{"formula": "Ta3Mn3Ir3Al2Tl", "sg": "Imm2", "xc": "PET-OMat-S (machine-learned potential)", "cell volume V [Å³]": 357.2, "number of atoms in the cell": 24}
{"formula": "InBi", "sg": "Fm-3m", "xc": "r2SCAN meta-GGA", "cell volume V (Z = 4) [Å³]": 245.5}
{"formula": "In5AlP2As4", "sg": "Pm", "xc": "PET-MAD-S 1.6 (machine-learned potential)", "cell volume V [Å³]": 317.9, "number of formula units Z": 1, "volume per atom [Å³]": 26.50}
{"formula": "In4GaS6", "sg": "Cc", "xc": "r²SCAN+rVV10", "cell volume V [Å³]": 1114, "number of atoms in the cell": 44}
{"formula": "Heusler VMn2Al", "xc": "DFT (PBE)", "remark": "doubtful", "cell volume V (Z = 4) [Å³]": 197.5}
{"formula": "Sb(BF4)F4", "sg": "Cmcm", "xc": "r²SCAN+rVV10", "cell volume V (40 atoms) [Å³]": 512.8, "volume per atom [Å³]": 12.82}
{"formula": "Rb3Au3Bi2", "sg": "R-3m", "xc": "r²SCAN+rVV10", "cell volume V (hexagonal axes, 24 atoms) [Å³]": 793.0, "volume per atom [Å³]": 33.04}
{"formula": "Sr3Cd2P4", "sg": "C2/m", "xc": "PET-MAD-S 1.6 (machine-learned potential)", "cell volume V [Å³]": 447.0, "number of formula units Z": 2, "volume per atom [Å³]": 24.83}
{"formula": "TiMnIrRu", "sg": "P42/mmc", "xc": "DFT (PBEsol)", "cell volume V (Z = 2) [Å³]": 109.7}
{"formula": "tetragonal BiCoO3", "xc": "r²SCAN+U", "cell volume V (5 atoms) [Å³]": 66.00}
{"formula": "WMoN2", "sg": "P3m1", "xc": "DFT (PBE)", "cell volume V [Å³]": 47.46, "number of formula units Z": 1}
{"formula": "niningerite (MgS)", "xc": "r2SCAN meta-GGA", "cell volume V (8 atoms) [Å³]": 140.1}
{"formula": "W5O12F2", "sg": "Cmmm", "xc": "r2SCAN meta-GGA", "cell volume V (38 atoms) [Å³]": 529.3, "volume per atom [Å³]": 13.93}
{"formula": "Fe4Ni", "sg": "I4/mmm", "xc": "EAM (force field)", "cell volume V [Å³]": 114.4, "number of atoms in the cell": 10, "volume per atom [Å³]": 11.44}
{"formula": "ReClF3", "sg": "P-1", "xc": "r²SCAN+rVV10", "cell volume V [Å³]": 169.6, "number of atoms in the cell": 10}
{"formula": "Hg2Zn2S3Te", "sg": "P4mm", "xc": "DFT (PBEsol)", "cell volume V [Å³]": 170.8, "number of atoms in the cell": 8}
{"formula": "LaCuSb2", "sg": "P4/nmm", "xc": "r2SCAN meta-GGA", "cell volume V [Å³]": 211.3, "number of atoms in the cell": 8}
{"formula": "Mo4S7Se", "sg": "Cm", "xc": "r²SCAN+D3(BJ)", "cell volume V [Å³]": 437.3, "number of formula units Z": 2}
{"formula": "SrCaLaSbO6", "sg": "P-1", "xc": "r2SCAN meta-GGA", "cell volume V [Å³]": 291.4, "number of formula units Z": 2, "volume per atom [Å³]": 14.57}
{"formula": "hcp Mg", "sg": "P63/mmc", "xc": "DFT (PBEsol)", "cell volume V (2 atoms) [Å³]": 44.80, "volume per atom [Å³]": 22.40}
{"formula": "Mo4Al3Pt", "sg": "Cmm2", "xc": "DFT (PBEsol)", "cell volume V (Z = 2) [Å³]": 239.4}
{"formula": "Hf4CoAg", "sg": "P4/mmm", "xc": "DFT (PBEsol)", "cell volume V (Z = 1) [Å³]": 110.8, "volume per atom [Å³]": 18.47}
{"formula": "NaLiBi2O6", "sg": "R32", "xc": "r2SCAN meta-GGA", "cell volume V (hexagonal axes) [Å³]": 378.2, "number of formula units Z": 3}
{"formula": "hcp Zn", "sg": "P63/mmc", "xc": "r2SCAN meta-GGA", "remark": "doubtful: the k-mesh, or the interpolation on it, may be too coarse", "cell volume V [Å³]": 28.40, "number of atoms in the cell": 2}